## Pb4CdS5 (No. 79)
PBEsol results
reciprocal of the direction-averaged inverse hole effective mass: 0.320 m0
Hill shear modulus: 26.92 GPa
VRH-averaged elastic modulus E: 69.79 GPa
elastic modulus C11: 119.7 GPa
elastic modulus C12: 43.80 GPa

## SrYAgSe3 (Cmcm)
HLE16 results
reciprocal of the direction-averaged inverse hole effective mass: 0.660 m0

## PbSnSSe (No. 160)
r²SCAN results
reciprocal of the direction-averaged inverse hole effective mass: 0.129 m0

## Cu2ZnTiS2Se2 (No. 1)
HLE16 results
remark: doubtful
reciprocal of the direction-averaged inverse hole effective mass: 1.116 m0